crystal, space group, functional, remark, mixing enthalpy with respect to P4/mmm Ti₂Pt₉In and P4/mmm Hf₂Pt₉In [meV atom⁻¹]
HfTiPt₉In, "I4/mmm, tetragonal", OFR2, doubtful: it includes the strain energy of another functional's geometry, 5.680